RbFeCl3 (No. 221) | DFT-PBEsol | cell volume V (5 atoms): 114.2 Å³
Ir3Ge (No. 140) | DFT-HSE06 | cell volume V (16 atoms): 225.2 Å³
AuIn (P4/mmm) | DFT-PBEsol | cell volume V (Z = 1): 39.99 Å³
boron subarsenide (B6As) | DFT-r2SCAN | cell volume V (hexagonal axes): 387.2 Å³ | number of formula units Z: 6
Al3Ni4 (No. 139) | DFT-PBEsol | cell volume V: 165.9 Å³ | number of atoms in the cell: 14
AlSiCN (No. 156) | DFT-r2SCAN | cell volume V: 42.56 Å³ | number of formula units Z: 1
bcc chromium | DFT (LDA) | cell volume V (2 atoms): 21.60 Å³
Ge3Si (No. 156) | LAK | cell volume V: 185.2 Å³ | number of formula units Z: 2
Ga4Si3P4N12 (No. 218) | DFT-r2SCAN | cell volume V (46 atoms): 555.2 Å³
Cs2W3O9(TeO3) (No. 173) | vdW-DF2 | cell volume V (36 atoms): 626.4 Å³
LaSmSb (No. 139) | DFT-r2SCAN | cell volume V: 368.8 Å³ | number of formula units Z: 4 | volume per atom: 30.73 Å³
YbAuSi (Imm2) | DFT-r2SCAN | cell volume V (Z = 4): 234.2 Å³
LaPmO2Br2 (P4mm) | r2SCAN+rVV10 | cell volume V (Z = 1): 123.8 Å³
InGaAsSb (No. 160) | DFT-PBEsol | cell volume V (hexagonal axes): 340.3 Å³ | number of formula units Z: 3 | volume per atom: 28.36 Å³
Ag4OI2 (No. 139) | SevenNet-l3i5 (machine-learned potential) | cell volume V (Z = 2): 321.6 Å³
rock salt cesium iodide | MS0 | cell volume V (Z = 4): 478.7 Å³ | volume per atom: 59.84 Å³